Simulation summary

Within GGA-PBE, HfTiGe2 (Amm2) is found to have a cell volume V of 141.1 Å³, a number of formula units Z of 2 and a volume per atom of 17.64 Å³. Within r2SCAN+rVV10, SrPbZr2O6 (Pmm2) is found to have a cell volume V (Z = 1) of 143.6 Å³ and a volume per atom of 14.36 Å³. SnCd4SSe4 (R3m) was studied in LDA, where its cell volume V (hexagonal axes) equals 654.5 Å³ and its number of atoms in the cell equals 30. Within LDA, SnRh3 (Pm-3m) is found to have a cell volume V of 58.77 Å³ and a number of formula units Z of 1.